DFT results

When rhombohedral Mg1 Pb3 S3 Se1 (space group R3m) is calculated with PBEsol, the unit-cell volume (hexagonal axes, Z = 3) is 582.5 Å³.

When tetragonal O1 Sn2 (space group P42/mnm) is calculated with r2SCAN+SOC, the unit-cell volume is 130.1 Å³ and the number of atoms in the cell is 6.

We ran r2SCAN on monoclinic Cu3 Hf2 Ni2 Sc3 Sn5 (space group C2) and found that its volume of the unit cell is 580.2 Å³ and its number of formula units Z is 2.

When orthorhombic cobalt oxyfluoride (CoOF) (space group Pmn21) is calculated with r2SCAN, the unit cell volume is 61.92 Å³ and the number of atoms in the cell is 6.